DFT results

B2TeF6 (C2) by r2SCAN+rVV10 => unit cell volume (54 atoms) 833.8 Å³
Ag$_{2}$CuSn (I$\bar{4}$m2) by PET-MAD-S 1.6 (machine-learned potential) (remark: doubtful: it relaxed to a cell whose proportions differ from the given one's by over 8%) => unit cell volume (Z = 2) 138.6 Å³, volume per atom 17.33 Å³
NaNbO$_{3}$ (R3c) by PET-OMat-S+D3(BJ) (machine-learned potential) => unit cell volume (hexagonal axes) 367.4 Å³, number of formula units Z 6
TaMo (I4/mmm) by CHGNet 0.3.0 (machine-learned potential) => unit cell volume (Z = 8) 272.0 Å³
RuTaO$_{5}$ (P2/c) by DFT-r2SCAN => unit cell volume 315.8 Å³, number of atoms in the cell 28, volume per atom 11.28 Å³
HgGeSe (Pmn2$_{1}$) by DFT-r2SCAN (remark: doubtful: it relaxed to a cell whose proportions differ from the given one's by over 8%) => unit cell volume (Z = 2) 166.4 Å³
Cu$_{2}$InGaS$_{4}$ (I$\bar{4}$2m) by DFT-r2SCAN => unit cell volume 317.1 Å³, number of formula units Z 2, volume per atom 19.82 Å³
RbScSe$_{2}$ (R$\bar{3}$m) by DFT-r2SCAN => unit cell volume (hexagonal axes) 331.1 Å³, number of atoms in the cell 12, volume per atom 27.59 Å³